With MACE-MPA-0 (machine-learned potential), we obtain for HfZr2TiS8 [P-42m, No. 111] a conventional cell volume of 243.7 Å³ and a number of atoms in the cell of 12. Calculations on Ba3PbTa2O9 [P-3m1] with OFR2 yield a conventional cell volume of 235.2 Å³ and a number of formula units Z of 1. With r²SCAN, we obtain for Mn5Sb2 [Ibam, No. 72] a conventional cell volume of 469.0 Å³, a number of atoms in the cell of 28 and a volume per atom of 16.75 Å³. With r²SCAN, we obtain for Rb2HgP [R-3m, No. 166] a conventional cell volume (hexagonal axes) of 870.0 Å³, a number of formula units Z of 6 and a volume per atom of 36.25 Å³. With PBEsol, we obtain for AgInSiSe4 [I-4, No. 82] a conventional cell volume of 348.4 Å³ and a number of atoms in the cell of 14. With r²SCAN, we obtain for WTaRuNi [Pmmm, No. 47] a conventional cell volume of 57.39 Å³ and a number of formula units Z of 1. With PET-MAD-S 1.6 (machine-learned potential), we obtain for ZrTiIr6 [Fm-3m, No. 225] a conventional cell volume of 476.8 Å³ and a number of formula units Z of 4. Calculations on C15 NbCr2 with revTPSS yield a conventional cell volume (24 atoms) of 327.1 Å³. Calculations on Pt2Cu5Ge [Pbam] with r²SCAN yield a conventional cell volume of 206.1 Å³ and a number of formula units Z of 2. Calculations on Na2CdRh2O6 [C2/m, No. 12] with r²SCAN yield a conventional cell volume of 274.1 Å³ and a number of atoms in the cell of 22. With LDA, we obtain for Na2LiRhH6 [P-3m1] a conventional cell volume of 108.4 Å³ and a number of formula units Z of 1. Calculations on CuAl2Se4 [I-42m, No. 121] with r²SCAN yield a conventional cell volume of 327.1 Å³ and a number of formula units Z of 2.